DFT results

## PrOs2B2 (space group Fddd)
PBEsol, quasi-harmonic to first order results
mean linear thermal expansion at 300 K by PBEsol: 4.0 10⁻⁶/K
mean linear thermal expansion from 300 to 1000 K by PBEsol: 4.9 10⁻⁶/K
mean Grüneisen parameter at 300 K by PBEsol: 1.07
thermal expansion along a at 300 K by PBEsol: -0.8 10⁻⁶/K
thermal expansion along b at 300 K by PBEsol: 7.7 10⁻⁶/K
thermal expansion along c at 300 K by PBEsol: 5.1 10⁻⁶/K

## rock-salt ZrP
PBEsol, quasi-harmonic to first order results
mean linear thermal expansion at 300 K by PBEsol: 8.5 10⁻⁶/K
mean linear thermal expansion from 300 to 1000 K by PBEsol: 9.3 10⁻⁶/K
mean Grüneisen parameter at 300 K by PBEsol: 1.77

## RbLiCd3S4 (space group R3m)
PBEsol, quasi-harmonic to first order results
mean linear thermal expansion at 300 K by PBEsol: 11.4 10⁻⁶/K
mean linear thermal expansion from 300 to 1000 K by PBEsol: 12.2 10⁻⁶/K
mean Grüneisen parameter at 300 K by PBEsol: 0.98
thermal pressure coefficient at 300 K by PBEsol: 1.54 MPa/K
thermal expansion along a at 300 K by PBEsol: 9.8 10⁻⁶/K
thermal expansion along b at 300 K by PBEsol: 9.8 10⁻⁶/K

## HfTi₄Ta (space group P6/mmm)
PBEsol, quasi-harmonic to first order results
mean linear thermal expansion at 300 K by PBEsol: 7.6 10⁻⁶/K
mean linear thermal expansion from 300 to 1000 K by PBEsol: 8.1 10⁻⁶/K
mean Grüneisen parameter at 300 K by PBEsol: 1.30